Calculations on pyrite-type ZnSe2 [Pa-3] with r²SCAN yield a clamped-ion permittivity ε∞ computed with the r2SCAN functional of 10.20.
Calculations on a Co dopant on a Cd site (CoCd) in hexagonal CdS (cadmium monosulfide) [#186] (on the 2b lattice site, (x, y, z) = (1/3, 2/3, 0.17)) with r2SCAN+rVV10 with HSE06 band edges (remark: further charges may be stable) yield a (+1/0) thermodynamic transition level above the valence band edge of 0.23 eV and a (+1/0) thermodynamic transition level below the conduction band edge of 1.94 eV.
With HSE, we obtain for the (10-1) facet of monoclinic Sr6Te3SeS2 [#12] (outermost layer Sr6Te3SeS2, subsurface Sr6Te3SeS2, from the bulk band edges) a CBM depth below vacuum of 2.2 eV.
Calculations on a Cr dopant on a Ti site (CrTi) in LiNbO3-type zinc metatitanate [#161] with r2SCAN, against HSE06's band edges yield a donor CTL below the CB minimum of 3.01 eV, an acceptor level above the VBM of 1.96 eV and a depth ΔE of the deepest defect level from the closer of Ec and Ev of 1.96 eV.